Calculated properties

According to r2SCAN+U, KGe2V3O9 (space group P63/mmc) has a hole mass (in the ab plane) of 17 m_e.